Computed values

At the DFT-PBEsol level, trigonal SrMg$_2$As$_2$ (space group P$\bar{3}$m1, no. 164) shows a unit cell volume (Z = 1) of 122.7 Å³.
At the DFT-HSE06 level, trigonal RhPt$_2$Al$_2$ (space group P$\bar{3}$m1, no. 164) shows a unit cell volume (Z = 1) of 74.67 Å³ and a volume per atom of 14.93 Å³.
At the SevenNet-0 (machine-learned potential) level, monoclinic Pt$_5$Ni$_7$ (space group C2/m, no. 12) shows a unit cell volume of 311.3 Å³ and a number of formula units Z of 2.
At the DFT-r2SCAN level, orthorhombic Sr$_3$Ni$_2$O$_5$ (space group Immm, no. 71) shows a unit cell volume of 270.6 Å³ and a number of atoms in the cell of 20.
According to rev-vdW-DF2, hexagonal WMo$_3$S$_8$ (space group P$\bar{6}$m2, no. 187) has a unit cell volume of 217.4 Å³ and a number of formula units Z of 1.
At the revPBE0 level, trigonal Hg$_2$Cd$_4$SeTe$_5$ (space group P3m1, no. 156) shows a unit cell volume (12 atoms) of 419.0 Å³.
According to DFT-PBE, hexagonal TaInS$_2$ (space group P6$_3$/mmc, no. 194) has a unit cell volume (Z = 2) of 173.6 Å³ and a volume per atom of 21.70 Å³.
At the MACE-MPA-0 (machine-learned potential) level, monoclinic LaSb$_3$O$_8$ (space group Cm, no. 8) shows a unit cell volume (Z = 2) of 331.1 Å³.
At the DFT-r2SCAN level, Sr2CuSi (space group Amm2) shows a unit cell volume (8 atoms) of 225.0 Å³ and a volume per atom of 28.13 Å³.
According to DFT-r2SCAN, weissbergite (TlSbS$_2$) has a unit cell volume (16 atoms) of 446.1 Å³ and a volume per atom of 27.88 Å³.
At the DFT-r2SCAN level, monoclinic Ti$_5$S$_8$ (space group C2/m, no. 12) shows a unit cell volume of 471.6 Å³ and a number of formula units Z of 2.
At the SevenNet-l3i5 (machine-learned potential) level, trigonal SrOs$_2$O$_6$ (space group P$\bar{3}$1m, no. 162) shows a unit cell volume of 129.5 Å³ and a number of formula units Z of 1.